Calculated properties

Calculations on CdZn₄STe₄ (space group Imm2, orthorhombic) with DFT-PBE yield a volume of the conventional unit cell of 569.9 Å³, a number of formula units Z of 2 and a volume per atom of 28.49 Å³.
Calculations on NaLiH4N2 (space group Fdd2) with PBEsol+D3 yield a conventional cell volume of 537.0 Å³ and a number of formula units Z of 8.
Calculations on K₃LiGeO₄ (space group Pbca, orthorhombic) with DFT-r2SCAN yield a volume of the unit cell of 1172 Å³, a number of formula units Z of 8 and a volume per atom of 16.28 Å³.
Calculations on TiGeTe (space group P4/nmm, tetragonal) with MACE-MPA-0 (machine-learned potential) yield a unit cell volume (6 atoms) of 116.4 Å³ and a volume per atom of 19.39 Å³.